Simulation summary

When rhombohedral In3Se4 (R-3m) is calculated with rev-vdW-DF2, the DOS near E_F (about ±0.2 eV) is 0.175 states/eV per atom.